Calculated properties

Calculations on tetragonal ordered TiFeIrIn0.5Ga0.5 (P-4m2) with r²SCAN yield a unit-cell volume of 117.0 Å³ and a number of atoms in the cell of 8. With LDA, we obtain for tetragonal MgIrLi2 (P4/mmm) a unit-cell volume (4 atoms) of 55.82 Å³. With r²SCAN, we obtain for tetragonal CePdGa6 (P4/mmm) a unit-cell volume (8 atoms) of 149.8 Å³. With TPSS, we obtain for hexagonal TiRuGe (P-6m2) a unit-cell volume (3 atoms) of 44.84 Å³ and a volume per atom of 14.95 Å³. Calculations on trigonal AgIr3Ni2 (P3m1) with r²SCAN yield a unit-cell volume of 82.48 Å³ and a number of atoms in the cell of 6. With r²SCAN, we obtain for orthorhombic Ca3Cu2O5 (Immm) a unit-cell volume of 241.7 Å³, a number of formula units Z of 2 and a volume per atom of 12.09 Å³. With r²SCAN+rVV10, we obtain for orthorhombic MoNi3 (Pmmn) a unit-cell volume (8 atoms) of 91.51 Å³. With GGA-PBEsol, we obtain for cubic Ni4InBi (F-43m) a unit-cell volume (Z = 4) of 342.2 Å³ and a volume per atom of 14.26 Å³. With r²SCAN, we obtain for Hg2SiSe4 (I-42m) a unit-cell volume (Z = 2) of 395.5 Å³. Calculations on hexagonal PdNiAs (P-62m) with r²SCAN+rVV10 yield a unit-cell volume (Z = 3) of 122.5 Å³. With PET-OMat-S (machine-learned potential), we obtain for Nb5V2 (C2/m) a unit-cell volume (14 atoms) of 238.3 Å³ and a volume per atom of 17.02 Å³. Calculations on tetragonal KBe4As3 (P4/mmm) with GGA-PBEsol yield a unit-cell volume of 136.1 Å³ and a number of formula units Z of 1. With r²SCAN+rVV10, we obtain for orthorhombic RbAgO2 (Cmcm) (remark: doubtful: it relaxed to a cell whose proportions differ from the given one's by over 8%) a unit-cell volume of 323.7 Å³ and a number of atoms in the cell of 16. With r²SCAN, we obtain for rhombohedral BaSiO3 (R-3m) a unit-cell volume (hexagonal axes) of 532.8 Å³ and a number of formula units Z of 9. Calculations on LiMg3InO5 (Cm) with r²SCAN+rVV10 yield a unit-cell volume (20 atoms) of 195.4 Å³. With GGA-PBE, we obtain for Ti8V2CuSn6 (P-31m) a unit-cell volume (Z = 1) of 310.1 Å³.